DFT results

Crystal	Space group	System	Method	Result
cesium selenide Cs$_{2}$Se$_{2}$	No. 71	-	DFT-PBEsol	pressure dependence of the mean index of refraction d⟨n⟩/dP 54.29 10⁻³ per GPa; max. stress optical coefficient (SOC) 71.84 per TPa; max. AOFM for longitudinal acoustic waves 120.23 10⁻¹⁵ s³/kg; largest Brillouin scattering figure of merit n⁷p²/ρv 1046.1 10⁻⁹ m² s/kg
barium zirconium oxide Ba$_{4}$ZrO$_{6}$	No. 167	-	DFT-r2SCAN	volume 18 Å^3/atom
actinium manganese molybdenum oxide Ac$_{2}$MnMoO$_{6}$	No. 14	-	DFT-r2SCAN	maximum local magnetic moment 4.07 Bohr magnetons; net magnetization 0.26 T; energetic preference for ferromagnetism over the lowest-lying alternative ordering -56 meV per magnetic atom
m-ZrO$_{2}$	-	P = 12 GPa	DFT-PBEsol	maximum distance from O to its first-shell neighbors 2.196 Å; volume strain ε$_{V}$ -7.680 %